First-principles data

When 2H delafossite CuInO2 is calculated with GGA-PBEsol, the unit cell volume is 109.2 Å³ and the number of formula units Z is 2.